{"formula": "CaMg15", "sg": "P-6m2, No. 187", "xc": "r2SCAN meta-GGA", "Bader volume averaged over Ca sites [Å^3]": 16.1, "Bader volume averaged over Mg sites [Å^3]": 24.2}